Formula  Space group  Method  Remark  Magnetic moment [μB per formula unit]
Ta2Lu3NaRb4O12  C2, #5  r²SCANh  -  0.00
NbMnBaO5  P-1, #2  r²SCAN+U  the magnetic order is undecided  2.0
CsAs2F7  P2/c, #13  GGA-PBEsol  -  0.00
CrWP2  Imm2, #44  r2SCAN meta-GGA  -  0.00
BeNiW  Cmcm, #63  r2SCAN meta-GGA  -  0.00
Ti3Ge  I4/mmm  r2SCAN meta-GGA  -  0.00
Fe2CoPd  P4/mmm  GGA-PBE  another spin order may be lower  7.36
La2I2Br  R-3m  r²SCAN+rVV10  -  0.00
Cr2VB4  Immm, #71  r2SCAN meta-GGA  -  0.00
Mn2NH  P4/mmm, #123  r2SCAN meta-GGA  -  0.2
FeSc3Si3  Pnma, #62  r2SCAN meta-GGA  -  0.00
ZnAu2Ba4  Cm, #8  r2SCAN meta-GGA  -  0.13
ZnMn6GeN2  P4/mmm, #123  MS1  doubtful: the cell isn't fully relaxed  18.61
CaAgBr3  R-3c  r²SCAN+rVV10  -  0.00
PbRuTeO6  P312  r2SCAN meta-GGA  other calculations of this phase find no net moment  2.00
Bi2PbK2  C2/m, #12  r²SCAN+rVV10  -  0.00
BaTlI3  R3c, #161  HSEsol  -  0.00
Hg3MgTe4  P-43m, #215  r²SCAN+rVV10  -  0.00
Pu2Ra2O7  Imma, #74  r²SCAN+U  -  6.00
MoV2O7  P2_1, #4  r²SCAN+U+rVV10  the magnetic order is undecided  1.0
CsMnZn3F9  P-6c2  r2SCAN meta-GGA  another spin order may be lower  5.00
V3As2O9  P4bm, #100  r²SCAN+U  the magnetic order is undecided  1.00
LiCaAu  F-43m  r2SCAN meta-GGA  -  0.00
NiCoRuTa  F-43m, #216  LDA (VWN)  another spin order may be lower  1.86